[r²SCAN] cubic ZnGaCr4S8 (space group F-43m, No. 216): energy above the ground-state hull = 17 meV atom⁻¹, cohesive energy Ec = 4.00 eV/atom, D(EF) = 0.35 per eV per atom, γ_bare = 11.6 mJ/(mol K²), volumetric mass density = 3.96 g/cm3
[r2SCAN+rVV10] orthorhombic KCuZrTe2S (space group Cmcm, No. 63): energy above the ground-state hull = 18 meV atom⁻¹, cohesive energy Ec = 4.30 eV/atom, D(EF) = 0.03 per eV per atom, γ_bare = 0.42 mJ/(mol K²), volumetric mass density = 5.19 g/cm3, SOC-corrected formation energy = -1.107 eV/atom
[r2SCAN, quasi-harmonic to first order, at constant pressure, with the electrons' part, if any] tetragonal Nb2Ni (space group P42/mnm, No. 136): CP (r²SCAN, T = 300 K) = 73.8 J/(mol K)
[PBEsol+DMFT] tetragonal TiSi (space group P4/mmm, No. 123): Sommerfeld constant = 2.720 mJ/(mol K²)